Within SevenNet-0 (machine-learned potential), Mg3CdO4 in Cmmm is found to have a lowest optical phonon at the zone centre (negative if imaginary) of 137.6 cm⁻¹. Within PBEsol, YCo3B2 in P6/mmm (at 15 GPa) is found to have a lowest optical phonon at the zone centre (negative if imaginary) of 177.3 cm⁻¹.